DFT results

crystal & symmetry & case & functional & result \\
\hline
CoIn3 & P42/mnm & (001) surface, ending in In over CoIn & DFT-r2SCAN & surface energy 0.99 J m⁻² \\
ordered Rb1.5Na0.5AgAs & Pm & - & r2SCAN+rVV10 shifted to the HSE06 gap & n_∞ 2.64; ε_∞ 6.97; 589 nm refractive index 3.52; optical anisotropy Δn in the long-wavelength limit 0.457; Δn(589 nm) 1.087; absorption threshold for vertical transitions at α = 1 μm⁻¹ 1.81 eV \\